HSE gives tetragonal Ta2RuNi in P4/mmm, tetragonal an elastic stiffness c13 of 208.8 GPa, an elastic stiffness c33 of 361.7 GPa, an elastic stiffness c44 of 104.9 GPa, a ν_VRH of 0.377, a longitudinal wave velocity of the polycrystalline aggregate of 4.796 km/s and a transverse elastic wave velocity in the polycrystal of 2.133 km/s.
HSE gives the (110) surface of ScAgZn2 in F-43m (6.8 Å film) an average DOS within approximately ±0.2 eV of the Fermi level of 0.397 states/eV per atom.
r2SCAN+rVV10 gives orthorhombic indium oxybromide in Pmmn, orthorhombic an In–O nearest-neighbor distance of 2.13 Å and an In–Br nearest-neighbor distance of 2.67 Å.
r2SCAN+rVV10 gives P63/mmc Ta4AlC3(0001) on Fm-3m SrO(100) (remark: this method failed a lab check: work of separation) a work of separation of 0.973 J/m².